First-principles data

Task: estimate the r2SCAN+rVV10 result for GaC3N5 (P1).
Answer: formation energy from the elements -0.03 eV per atom

Task: estimate the r2SCAN+U+rVV10 result for Mg2NiO3 (C2/m).
Answer: formation energy from the elements -2.45 eV per atom

Q: What does PBEsol give for Hf2TaIrO8 (Cmm2)?
A: The formation energy from the elements is -2.67 eV per atom.

Task: estimate the HSE06 result for Hf4S (Pm-3m) (remark: doubtful: it includes the strain energy of another functional's geometry).
Answer: formation energy from the elements -0.48 eV per atom

Task: estimate the r2SCAN+U result for Sr2NiIrO6 (P21/c).
Answer: formation energy from the elements -2.01 eV per atom

Q: What does MS2 give for Co2Sn3 (P-3m1) (remark: doubtful: it includes the strain energy of another functional's geometry)?
A: The formation energy from the elements is -0.06 eV per atom.

Task: estimate the RPA@r2SCAN result for HgSbTe2 (Amm2).
Answer: formation energy from the elements 0.02 eV per atom

Task: estimate the r2SCAN result for La2AlSi (P2_1/m).
Answer: formation energy from the elements -0.65 eV per atom

Q: What does r2SCAN give for Mo2B9P13 (R3m)?
A: The formation energy from the elements is -0.47 eV per atom.

Task: estimate the optPBE-vdW result for W2STe3 (P-3m1).
Answer: formation energy from the elements -0.20 eV per atom

Q: What does r2SCAN give for NbW2S3Te3 (Cm) (remark: doubtful: it includes the strain energy of another functional's geometry)?
A: The formation energy from the elements is -0.60 eV per atom.

Task: estimate the vdW-DF2 result for AsI3 (R-3).
Answer: formation energy from the elements -0.20 eV per atom
As measured, it has a formation enthalpy of -57 kJ/mol (298 K).

Q: What does r2SCAN+U give for K3CuZn2F9 (C2/m)?
A: The formation energy from the elements is -2.70 eV per atom.

Q: What does PBEsol give for CdZn3Se4 (Amm2)?
A: The formation energy from the elements is -0.58 eV per atom.

Task: estimate the r2SCAN result for Ti6PdSb (Pm-3).
Answer: formation energy from the elements -0.39 eV per atom

Task: estimate the MACE-MPA-0 (machine-learned potential) result for ZrNb3Fe4P4 (Pm).
Answer: formation energy from the elements -0.93 eV per atom